Within r²SCAN, Sr<sub>2</sub>SbPO<sub>6</sub> (#225) is found to have a unit-cell volume (40 atoms) of 493.2 Å³ and a volume per atom of 12.33 Å³. Within r²SCAN, Al<sub>2</sub>O<sub>3</sub> (#15) is found to have a unit-cell volume (20 atoms) of 231.2 Å³. Mn<sub>2</sub>FeAl<sub>3</sub> (#123) was studied in SevenNet-0 (machine-learned potential), where its unit-cell volume (Z = 1) equals 73.78 Å³. Within r²SCAN+rVV10, BaPd<sub>3</sub>Bi (#74) is found to have a unit-cell volume of 490.2 Å³ and a number of atoms in the cell of 20.